Calculated properties

Bi2Cs3PuTe6 (C2/m) was studied in r2SCAN+rVV10, where its magnetic moment on the plutonium atom equals 4.98 Bohr magnetons.
Within r2SCAN+rVV10, a (012)-oriented surface of ClK3SSeTe (Pm) is found to have an E_surf of 0.3 J/m^2.
Mo2Nb2Ti3 (C2/m) was studied in r2SCAN, where its mean atomic volume equals 17 Å³ per atom.
NiPd5Sc6 (Immm) was studied in r2SCAN, where its wavelength at the reflectance minimum equals 430 nm and its reflectivity at the dip equals 24 %.
Within r2SCAN, IrNiRh6 (C2/m) is found to have an electric field gradient Vzz at Ni of 1.35 ×10²¹ V/m², a ηQ(Ni) of 0.43, a modulus of the nickel nuclear quadrupole coupling e²Qq/h of 5.29 MHz and a Ni NQR frequency ν_NQR (highest line) of 2.73 MHz.
Within r2SCAN, Li3Pm2DySe6 (C2/m) (remark: 4f levels left out) is found to have an E_hull of 2 meV per atom and a ρ of 5.44 g/cm³.
CrHO2Sr (P4/mmm) was studied in r2SCAN, where its in-plane (ab) electron effective mass equals 7.5 mₑ and its electron effective mass along c equals 0.18 mₑ.
Within r2SCAN+rVV10, C30H30N8O6 (P-1) is found to have a splitting of the top two valence bands of 0.00 eV.
ordered Ge0.125Si0.875O2 (P3121) was studied in r2SCAN, where its percent a-axis strain at 1% volumetric strain equals 0.37 and its percentage change in lattice constant c for a volume change of 1% equals 0.25.
Al2Pd3Y3 (P63/mcm) was studied in r2SCAN, where its ⟨V_Bader⟩(Y) equals 17.8 Å^3, its ⟨V_Bader⟩(Pd) equals 27.0 Å^3 and its ⟨V_Bader⟩(Al) equals 13.9 Å^3.
Within r2SCAN, MgN2O6 (Pa-3) is found to have a mean atomic volume of 12 Å³ per atom.
Within r2SCAN, O3Pd2 (C2/m) is found to have a G-modulus of 62.2 GPa, a tensile modulus of 167 GPa, a ν of 0.35, a ρ of 7.64 g/cm³, a bulk modulus under hydrostatic loading of 178 GPa and a universal anisotropy index A^U of 0.79.
Within PBEsol, Cl replacing Se (ClSe) in a sheet of ordered MoS0.5Se0.5Te (1 of 6 replaced) (remark: doubtful) is found to have a ΔE_sub of 0.8 eV.
Electrons in C6H3Li2N3O7 (P21) was studied in r2SCAN with spin–orbit coupling, where its thermoelectric power at 600 K and a carrier density of 1e+18 cm⁻³ equals -743 uV/K, its thermoelectric power at 600 K and a carrier density of 1e+19 cm⁻³ equals -544 uV/K, its thermoelectric power at 600 K and a carrier density of 1e+20 cm⁻³ equals -346 uV/K and its thermoelectric power at 600 K and a carrier density of 1e+21 cm⁻³ equals -149 uV/K.
Within MACE-MPA-0 (machine-learned potential), CoPdPtTe6 (P312) is found to have an isotropic shear modulus μ (Hill approximation) of 20.01 GPa, a Young's modulus (Voigt–Reuss–Hill average) of 52.83 GPa, a C11 of 115.2 GPa, a C12 of 51.47 GPa, a C13 of 30.89 GPa and a C33 of 44.86 GPa.
Within r2SCAN+rVV10, Ag replacing Mn (AgMn) in CaMnSe3Sr (Cmcm) (1 of 6 replaced) (remark: not the ground state) is found to have a net magnetic moment of the simulation cell (spin only) of 24 Bohr magnetons and a max. atomic spin moment ms of 4.271 Bohr magnetons.
Hf3Zr3PtCu (R3) was studied in r2SCAN, where its K0 equals 126 GPa.
Within r2SCAN, AlN(10-10) contacted by ScSi is found to have a γ_int of 1.39 J/m^2.
Within r2SCAN, NRu2Ta4 (Fd-3m) is found to have a modulus of the nitrogen nuclear quadrupole coupling e²Qq/h of 0.193 MHz and a N NQR frequency ν_NQR (highest line) of 0.144 MHz.
Within r2SCAN, Pd2Sc3Y4 (C2/m) is found to have a net magnetic moment μ of 0.0 μB per atom.
Ca2Au7Ga2 (C2/m) was studied in r2SCAN, where its D(EF) with spin-orbit interaction equals 0.34 per eV per atom.
Within r2SCAN+U, CrF6W (R-3) is found to have an E_hull of 0.0 meV per atom and a ρ of 5.62 g/cm³.
Within rVV10, Mo3S5Te (P31m) is found to have a K0 of 44 GPa.
Within r2SCAN, B2Co2Hf (I4/mmm) is found to have a modulus of the cobalt nuclear quadrupole coupling e²Qq/h of 10.8 MHz, a Co NQR frequency ν_NQR (highest line) of 2.32 MHz, an electric field gradient Vzz at B of 0.26 ×10²¹ V/m², a ηQ(B) of 0.00, a modulus of the boron nuclear quadrupole coupling e²Qq/h of 0.255 MHz and a B NQR frequency ν_NQR (highest line) of 0.127 MHz.
Within r2SCAN, Al in Pt at 550 K is found to have a segregation free energy at grain boundaries (ΔF_seg) of -0.030 eV, a segregation energy at the most favourable site of -0.358 eV and a volume misfit of the solute atom of -2.00 Å^3.
Within r2SCAN+rVV10, RbGe3As3 (Pnma) is found to have a net magnetic moment μ of 0.0 μB per atom.
Within r2SCAN with HSE06 band edges, a Co vacancy (VCo) in BCoO3 (R-3c) (host decomposition products as atomic reservoirs) is found to have a defect formation energy ΔHD,q (q = -3, EF = EV) of 10.94 eV.
Within r2SCAN, harmonic, rock-salt SSc (at: L) is found to have a softest optical mode frequency at the Γ point (r2SCAN, negative for an unstable mode) of 315 1/cm, a highest q = 0 phonon frequency from the analytic part of the r2SCAN dynamical matrix of 315 1/cm, a lowest r2SCAN phonon frequency at zone-boundary points q = G/2 (negative if imaginary) of 64 1/cm, a frequency of the most unstable phonon mode from r2SCAN (negative, or 0 if all modes are stable) of 0 1/cm, a highest phonon frequency calculated with r2SCAN of 332 1/cm and a ⟨ωph⟩ (r2SCAN) of 222 1/cm.
Rb4AuBr3 (Cmmm) (on the lattice of Cs4AuBr3) was studied in GAM, where its minimum optical phonon frequency ω_min at the Γ point (imaginary modes negative) equals 10.66 1/cm.
CGe3PbSi3 (Pmm2) (biaxially strained by +1.2% in the (100) plane) was studied in HSE06, where its minimum optical phonon frequency ω_min at the Γ point (imaginary modes negative) equals 81.86 1/cm.
Cu6IrZn10 (P-31m) was studied in r2SCAN, where its ε″ (interband, 0.5 eV) equals 138, its ε″ (interband, 0.75 eV) equals 82, its ε″ (interband, 1 eV) equals 43, its ε″ (interband, 1.25 eV) equals 31, its ε″ (interband, 1.5 eV) equals 25 and its ε″ (interband, 2 eV) equals 18.
Within r2SCAN+rVV10, Na2Np3RbS8 (Cm) is found to have an E_hull of 150 meV per atom, a cohesive energy of 4.60 eV per atom, a ρ of 4.58 g/cm³ and an energy of formation including the spin-orbit interaction of -1.572 eV per atom.